According to r²SCAN, hexagonal Ga3Ti5S (P6_3/mcm) has a hull distance of 8 meV atom⁻¹, a cohesion energy of 4.64 eV per atom, a DOS(E_F) of 0.57 per eV per atom, a Sommerfeld parameter γ from the bare DOS at E_F of 12.06 mJ/(mol K²) and a mass per unit volume of 5.62 g/cm³.
According to r²SCAN, orthorhombic GaZnTa (Amm2) has a hull distance of 15 meV atom⁻¹, a cohesion energy of 4.32 eV per atom, a DOS(E_F) of 0.19 per eV per atom, a Sommerfeld parameter γ from the bare DOS at E_F of 1.35 mJ/(mol K²), a mass per unit volume of 11.81 g/cm³ and an E_form (SOC) of -0.233 eV per atom.
At the r2SCAN+rVV10 level, orthorhombic AlCu2Cl6 (Ibam) shows a hull distance of 47 meV atom⁻¹, a cohesion energy of 3.40 eV per atom, a DOS(E_F) of 0.37 per eV per atom, a Sommerfeld parameter γ from the bare DOS at E_F of 7.92 mJ/(mol K²) and a mass per unit volume of 2.78 g/cm³.
At the r²SCAN level, orthorhombic ZnY6S4 (Cmcm) shows a hull distance of 0.0 meV atom⁻¹, a cohesion energy of 5.21 eV per atom, a DOS(E_F) of 0.56 per eV per atom, a Sommerfeld parameter γ from the bare DOS at E_F of 14.5 mJ/(mol K²) and a mass per unit volume of 4.77 g/cm³.
At the r²SCAN level, VCr4Mn5 (P4/mmm) shows a hull distance of 7 meV atom⁻¹, a cohesion energy of 3.52 eV per atom, a DOS(E_F) of 0.54 per eV per atom, a Sommerfeld parameter γ from the bare DOS at E_F of 12.7 mJ/(mol K²) and a mass per unit volume of 6.33 g/cm³.
According to r²SCAN, hexagonal SnRhZr (P-62c) has a hull distance of 0.0 meV atom⁻¹, a cohesion energy of 5.64 eV per atom, a DOS(E_F) of 0.40 per eV per atom, a Sommerfeld parameter γ from the bare DOS at E_F of 2.85 mJ/(mol K²), a mass per unit volume of 9.12 g/cm³ and an E_form (SOC) of -0.837 eV per atom.
At the r²SCAN level, KIr2O6 (P-31m) shows a hull distance of 27 meV atom⁻¹, a cohesion energy of 4.56 eV per atom, a DOS(E_F) of 0.13 per eV per atom, a Sommerfeld parameter γ from the bare DOS at E_F of 2.70 mJ/(mol K²), a mass per unit volume of 6.25 g/cm³ and an E_form (SOC) of -1.021 eV per atom.
According to r²SCAN, SrAu5Ge2 (Immm) has a hull distance of 46 meV atom⁻¹, a cohesion energy of 3.65 eV per atom, a DOS(E_F) of 0.28 per eV per atom, a Sommerfeld parameter γ from the bare DOS at E_F of 5.28 mJ/(mol K²), a mass per unit volume of 12.26 g/cm³ and an E_form (SOC) of -0.320 eV per atom.
According to r²SCAN, orthorhombic AuNi5 (Cmmm) has a hull distance of 82 meV atom⁻¹, a cohesion energy of 4.37 eV per atom, a DOS(E_F) of 1.36 per eV per atom, a Sommerfeld parameter γ from the bare DOS at E_F of 19.20 mJ/(mol K²), a mass per unit volume of 11.58 g/cm³ and an E_form (SOC) of 0.068 eV per atom.
According to r²SCAN, monoclinic Ga2Au4La3 (C2/m) has a hull distance of 17 meV atom⁻¹, a cohesion energy of 4.34 eV per atom, a DOS(E_F) of 0.72 per eV per atom, a Sommerfeld parameter γ from the bare DOS at E_F of 15.39 mJ/(mol K²), a mass per unit volume of 10.47 g/cm³ and an E_form (SOC) of -0.907 eV per atom.
According to r²SCAN, Gd3Am2O10 (C2/m) has a hull distance of 36 meV atom⁻¹, a cohesion energy of 6.11 eV per atom, a DOS(E_F) of 0.19 per eV per atom, a Sommerfeld parameter γ from the bare DOS at E_F of 6.6 mJ/(mol K²), a mass per unit volume of 9.59 g/cm³ and an E_form (SOC) of -3.182 eV per atom.
According to r²SCAN, MgSc2NbN4 (P2/m) has a hull distance of 32 meV atom⁻¹, a cohesion energy of 6.14 eV per atom, a DOS(E_F) of 0.16 per eV per atom, a Sommerfeld parameter γ from the bare DOS at E_F of 2.96 mJ/(mol K²) and a mass per unit volume of 5.05 g/cm³.